Q: What does DFT (r2SCAN) give for CrInNa2S4 (P2/m)?
A: The band center ε_3p − E_VBM of occupied S states is -2.15 eV.

Q: What does r²SCAN+rVV10 give for C4H3FN2O2 (P2_1/c)?
A: The energy above the convex hull is 178 meV atom⁻¹, the energy of cohesion is 5.10 eV/atom and the calculated density is 1.94 g/cc.